First-principles data

Al2NP (space group P3m1) by MACE-MPA-0+D3(BJ) (machine-learned potential) → cell volume 177.9 Å³, number of atoms in the cell 12
Na2Zn3(SeO3)4 (space group C2/c) by PBEsol → cell volume 1200 Å³, number of atoms in the cell 84
Ba2ZnSb2 (space group Cmc21) by r²SCAN+rVV10 → cell volume 719.4 Å³, number of formula units Z 4
Zr2TiMo3N6 (space group P312) by LDA → cell volume 123.9 Å³, number of atoms in the cell 12
N2TeSe2 (space group C2/m) by r²SCAN+rVV10 → cell volume (10 atoms) 258.3 Å³
Li4C2SO5 (space group C2) by PBEsol → cell volume 261.9 Å³, number of formula units Z 2, volume per atom 10.91 Å³
CaMg2PBi (space group P3m1) by PET-OMat-S+D3(BJ) (machine-learned potential) → cell volume (5 atoms) 123.9 Å³, volume per atom 24.78 Å³
Ce4Sn3O4 (space group Amm2) by r2SCAN → cell volume (Z = 2) 491.3 Å³
Lu6CoO12 (space group R-3) by r2SCAN → cell volume (hexagonal axes, 57 atoms) 697.2 Å³
ZrHgS2 (space group R-3m) by PET-OMAD-S (machine-learned potential) → cell volume (hexagonal axes, 12 atoms) 283.1 Å³
MgHg2Se3 (space group Cc) by WC → cell volume 689.4 Å³, number of atoms in the cell 24
VPd3 (space group I4/mmm) by r2SCAN → cell volume 233.1 Å³, number of formula units Z 4